First-principles data

At the HSE06 + spin-orbit coupling level, electrons in SrSeO3 (Pnma) shows a highest power factor over relaxation time (300 K) of 16 ×10¹⁰ W/(m K² s), a highest power factor over relaxation time (600 K) of 27 ×10¹⁰ W/(m K² s) and a highest power factor over relaxation time (900 K) of 34 ×10¹⁰ W/(m K² s).